Computed values

[r2SCAN+rVV10] La6P3OS2 [C2/m]: electrons per atom (filled shells, La 5d) = 1.9, band centre from the Fermi level (filled shells, La 5d) = -2.94 eV, electrons per atom (filled shells, La 4f) = 0.2, band centre from the Fermi level (filled shells, La 4f) = -2.43 eV, electrons per atom (filled shells, P 3p) = 3.7, band centre from the Fermi level (filled shells, P 3p) = -2.51 eV